At the r2SCAN level, Na2(NO2)(NO3) in P1 shows a net magnetic moment per formula unit of 0.00 μB. At the N12 level, Sr<sub>6</sub>AlFeO<sub>2</sub> in Fm-3m (remark: another spin order may be lower) shows a net moment of 1.54 μB per formula unit. According to r2SCAN, cubic perovskite AgMgF<sub>3</sub> in Pm-3m has a magnetic moment of 0.00 μB/formula unit. At the r²SCAN+U level, Sr3CaMn2O8 in P4mm shows a magnetic moment of 0.00 μB/formula unit. At the r2SCAN level, Pd4Cu5Ge in P4/m shows a net moment of 0.00 μB/formula unit. According to HSE06, Cu3Au-type MnPt<sub>3</sub> has a magnetic moment per formula unit of 5.11 μB. According to r²SCAN+U, CrU(PO<sub>4</sub>)<sub>2</sub> in Cm (remark: the magnetic order is undecided) has a net magnetic moment of 2.00 μB per formula unit. At the r²SCAN+rVV10 level, Mo2Sn9S4 in P-3m1 shows a total magnetic moment of 0.00 μB per formula unit.